When Cu6ZnGa (space group P-6m2) is calculated with SCAN+rVV10, the DOS within ~0.2 eV of EF is 0.271 states/eV per atom. When palladium ditelluride (PdTe2) (space group P-3m1) (-2.25% uniaxial strain along [0001]) is calculated with DFT (r2SCAN), the DOS within ~0.2 eV of EF is 0.469 states/eV per atom, the avg. Fermi velocity vF is 6.593 10⁵ m/s, the energy difference ΔE with respect to the unstrained lattice is 1.750 meV per atom and the uniaxial stress σ (positive in tension) is -0.998 GPa. We ran DFT (r2SCAN) on NiMn2Fe (space group P2/m) (on the lattice of FePd2Ni) and found that its DOS within ~0.2 eV of EF is 0.794 states/eV per atom, its avg. Fermi velocity vF is 3.103 10⁵ m/s, its spin polarization P close to the Fermi level is -59.78 % and its largest on-site spin moment is 3.650 Bohr magnetons. When ZnTi6Te2 (space group P-62m) is calculated with r2SCAN+rVV10+SOC, the DOS within ~0.2 eV of EF is 0.674 states/eV per atom. When the (010) surface of La3Pd3Ge (space group Imm2) (10.8 Å film) is calculated with SOGGA, the DOS within ~0.2 eV of EF is 0.680 states/eV per atom. We ran TM on Ag3Ta (space group P-6m2) and found that its DOS within ~0.2 eV of EF is 0.497 states/eV per atom and its avg. Fermi velocity vF is 5.957 10⁵ m/s. We ran optB88-vdW on NbSe2 (space group R-3m) and found that its DOS within ~0.2 eV of EF is 0.674 states/eV per atom and its avg. Fermi velocity vF is 3.978 10⁵ m/s. When the (001) surface of AuCuIn (space group I4/mmm) (6.8 Å film) is calculated with DFT (PBEsol), the DOS within ~0.2 eV of EF is 0.481 states/eV per atom.